When rhombohedral PdAu2Zn2 (R-3m, rhombohedral) (6 GPa) is calculated with r²SCAN, the relative volume variation is -3.841 %.